tetragonal ZnRu₃Nb₈ in P4/mmm; DFT (PBEsol); unit cell volume: 194.6 Å³; number of atoms in the cell: 12
α-alane (aluminum trihydride); DFT (PBEsol); unit cell volume (hexagonal axes): 191.8 Å³; number of atoms in the cell: 24; volume per atom: 7.990 Å³
monoclinic manganese orthoarsenate in P2₁/c; HSE06 hybrid DFT; unit cell volume: 342.4 Å³; number of atoms in the cell: 26
CsK2Sn2Br7 in Imm2; r2SCAN+rVV10; unit cell volume: 889.7 Å³; number of formula units Z: 2; volume per atom: 37.07 Å³